Formula, Space group, Functional, Result
tetragonal Pb3 Se4 Sr1, "I4/mmm, #139", r2SCAN+rVV10, number of electrons in occupied 6s states per Pb atom 1.9; centroid of the occupied Pb 6s PDOS (E_VBM = 0) -7.45 eV; number of electrons in occupied 6p states per Pb atom 1.6; number of electrons in occupied 4p states per Se atom 4.8; centroid of the occupied Se 4p PDOS (E_VBM = 0) -2.25 eV
YAuZn4, Cmcm, r²SCAN, number of electrons in occupied 4d states per Y atom 2.8; Y 4d-band center vs. E_F (occupied states) -2.09 eV; number of electrons in occupied 5d states per Au atom 9.7; Au 5d-band center vs. E_F (occupied states) -5.17 eV; number of electrons in occupied 3d states per Zn atom 10; Zn 3d-band center vs. E_F (occupied states) -7.40 eV